First-principles data

r2SCAN predicts that Fe3RhAs4 (iron rhodium arsenide) (Pm, No. 6) has a states at the Fermi level of 0.37 per eV per atom.
r2SCAN predicts that Ca2GaSi3 (Imm2) has a states at the Fermi level of 0.30 per eV per atom.
r2SCAN gives Mg3WIr4 intermetallic (P4/mmm, No. 123) a states at the Fermi level of 0.16 per eV per atom.
r2SCAN predicts that LaY2PuS4 (P2/m) has a states at the Fermi level of 0.58 per eV per atom.